First-principles data

Formula; Symmetry; Method; Result
Ba6N2Te3; R-3c, rhombohedral; r²SCAN+rVV10; "modulus of elasticity in shear 20.5 GPa; elastic modulus 51.8 GPa; Poisson coefficient 0.26; mass per unit volume 5.52 g/cm^3; K 36.1 GPa; universal elastic anisotropy index 0.41"
CoFe2O4; Imma; r²SCAN; "m_spin(Co) 2.51 μB; m_spin(Fe) 3.81 μB"